Computed values

* MoReTe4 (P-6m2, hexagonal): r2SCAN+rVV10 (remark: another spin order may be lower) magnetic moment 0.96 μB/formula unit
* Ru4CoPtNi2 (P4/mmm): vdW-DF (remark: another spin order may be lower) magnetic moment 2.22 μB/formula unit
* LuFeB2 (Pnma): DFT (PBE) magnetic moment 0.95 μB/formula unit
* CsAgCu2Se2 (P-31m): DFT (PBE) magnetic moment 0.00 μB/formula unit
* Na2NiO2 (P-3m1, trigonal): vdW-DF-cx (remark: another spin order may be lower) magnetic moment 1.26 μB/formula unit
* Ge2N2Sr3 (P21/m, monoclinic): DFT (r2SCAN) magnetic moment 0.00 μB/formula unit
* As4Fe5Mn3 (Pm, monoclinic): DFT (r2SCAN) magnetic moment 1.15 μB/formula unit
* Pd8Sn (I4/mmm): DFT (r2SCAN) magnetic moment 0.00 μB/formula unit